{"formula": "arsenic sulfoiodide", "sg": "Pnma", "xc": "rev-vdW-DF2", "cell volume [Å³]": 324.7, "number of atoms in the cell": 12, "volume per atom [Å³]": 27.06}
{"formula": "BaAu3Si", "sg": "P4/nmm", "xc": "DFT-HSE06", "unit-cell volume (10 atoms) [Å³]": 229.1}
{"formula": "L12 Ni3Ge", "sg": "Pm-3m", "xc": "DFT-PBE", "cell volume (4 atoms) [Å³]": 45.78}
{"formula": "CeNi2Al3", "sg": "P6/mmm", "xc": "r2SCAN+D4", "volume of the conventional unit cell [Å³]": 95.70, "number of atoms in the cell": 6}
{"formula": "CoGe", "sg": "Pnma", "xc": "DFT (LDA)", "unit-cell volume [Å³]": 99.93, "number of atoms in the cell": 8}
{"formula": "Na2CdI4", "sg": "I-42m", "xc": "DFT-PBEsol", "volume of the conventional unit cell (14 atoms) [Å³]": 639.8}
{"formula": "D022 titanium trialuminide", "xc": "SevenNet-l3i5 (machine-learned potential)", "cell volume V (Z = 2) [Å³]": 127.2}
{"formula": "BiSc5Se4", "sg": "Immm", "xc": "DFT-r2SCAN", "unit cell volume (Z = 2) [Å³]": 434.4}